Computed values

intermetallic MgScIr4 (space group F-43m, No. 216)
functional: r²SCAN
density of states within about 0.2 eV of the Fermi level: 0.864 states/eV per atom
shear modulus (Hill average): 85.54 GPa
Young's modulus (Hill average): 227.8 GPa
elastic constant C11: 302.4 GPa
elastic constant C12: 187.1 GPa
elastic constant C44: 111.4 GPa

thallium tin chloride (Tl2SnCl6) (space group Fm-3m, No. 225)
functional: r2SCAN+rVV10
electron density of states mass: 0.44 m_e
effective density of conduction states at 300 K: 7.3e+18 per cm³
distance to the next conduction band: 4.01 eV
hole mass: 1.5 m_e
hole density of states mass: 5.6 m_e
effective density of valence states at 300 K: 3.3e+20 per cm³

zirconium iron hydride (Zr2FeH5) (space group P4/ncc, No. 130)
functional: r²SCAN
volume: 8.5 Å³/atom

Y5PtAg2 (space group Pbam)
functional: r²SCAN
colour CIELAB (L*): 77
colour CIELAB (a*): 2
colour CIELAB (b*): 9
colour CIELAB (C*): 10

BiSb2Se5 (space group Pnnm)
functional: r2SCAN+rVV10
density: 6.27 g/cm³
energy above competing phases: 26 meV/atom
cohesive energy: 3.00 eV/atom

RhAsSe (space group Pca21, No. 29)
functional: r²SCAN
electrons per atom (filled shells, Se 4p): 4.3
band centre from the valence band top (filled shells, Se 4p): -3.61 eV

Ga2Al3As5 (space group Cm)
functional: PBEsol
energy of formation: -0.39 eV/atom

K4SeSO6 (space group P3m1)
functional: LDA
remark: doubtful: it includes the strain energy of another functional's geometry
energy of mixing from K2SO3 and K2SeO3 in the P-3m1 structure: 1.426 meV/atom

gallium aluminum arsenide (GaAl2As3) (space group C2221, No. 20)
functional: PET-OMat-S (machine-learned potential)
lowest optical phonon at the zone centre (negative if imaginary): 75.17 cm⁻¹
mean lattice thermal conductivity at 300 K: 31.23 W/(m K)
mean lattice thermal conductivity at 300 K with a single isotope of each element: 31.56 W/(m K)

V3OF7 (space group C2221, No. 20)
functional: r2SCAN+U
field gradient Vzz (O): -2.84 ×10²¹ V/m²
field gradient's asymmetry (O): 0.34
quadrupole coupling size (O): 1.76 MHz
highest NQR line (O): 0.516 MHz

MgMnP4O12 (space group C2/c, No. 15), at 300 K
functional: r2SCAN+U
median speed (heat carriers): 2.9 km/s

rubidium potassium protactinium selenide (RbK3Pa2Se6) (space group C2/m, No. 12)
functional: r2SCAN+rVV10
energy above hull: 49 meV/atom
cohesive energy: 4.40 eV/atom
density: 4.92 g/cm³
formation energy with spin-orbit coupling: -1.604 eV/atom